Simulation summary

Crystal, Symmetry, Method, Result
K2Ag3Au3Se4, P-3m1, HSE06, unit-cell volume (Z = 1) 373.8 Å³
ZnHg5Te6, I222, PET-OMat-S (machine-learned potential), cell volume (Z = 2) 762.5 Å³; volume per atom 31.77 Å³
Mg2Ir2Ga, Immm, r²SCAN, cell volume (Z = 2) 168.7 Å³; volume per atom 16.87 Å³
Y3HfO, Pm-3m, SevenNet-l3i5 (machine-learned potential), cell volume V 109.6 Å³; number of formula units Z 1; volume per atom 21.92 Å³
KLa2FeO6, R-3, HSE06, volume of the conventional unit cell (hexagonal axes) 429.1 Å³; number of atoms in the cell 30
CsLiSe, P4/nmm, r²SCAN, cell volume 175.0 Å³; number of formula units Z 2
In3NSb2, P3m1, PET-MAD-S 1.6 (machine-learned potential), conventional cell volume 166.7 Å³; number of formula units Z 1
MgRu2P, Cmcm, MACE-MPA-0 (machine-learned potential), unit cell volume 229.7 Å³; number of atoms in the cell 16
CsPN2, Fd-3m, PBEsol, unit cell volume (32 atoms) 438.7 Å³
RbErP2Se7, C2, r²SCAN+rVV10, unit-cell volume 660.9 Å³; number of atoms in the cell 22
CuGeSbSe, R3m, r²SCAN, unit cell volume (hexagonal axes) 293.3 Å³; number of formula units Z 3
TaNb3Co8, P-4m2, PBE, unit cell volume 153.0 Å³; number of formula units Z 1